Formula	Symmetry	System	Functional	Result
orthorhombic Ru2NbSc	Pmma, no. 51	-	r²SCAN	400–700 nm absorption cross section per volume of a sphere in water in the small-particle limit 8.6 μm²/μm³; 700–1350 nm absorption cross section per volume of a sphere in water in the small-particle limit 3.4 μm²/μm³
Gd2InSbO7	Imma	-	r²SCAN	shortest Sb–O bond length 1.97 Å; shortest In–O bond length 2.13 Å; shortest Gd–O bond length 2.23 Å
triclinic C32H32N6O2	P-1, no. 2	-	r2SCAN+rVV10	electron effective mass 13.00 m0
trigonal SnGaBaH	P3m1, no. 156	holes in the valence band	HSE06 + spin-orbit coupling	Seebeck coefficient α for a doping density of 1e+18/cm³ at 600 K 377 μV/K; Seebeck coefficient α for a doping density of 1e+19/cm³ at 600 K 204 μV/K; Seebeck coefficient α for a doping density of 1e+20/cm³ at 600 K 107 μV/K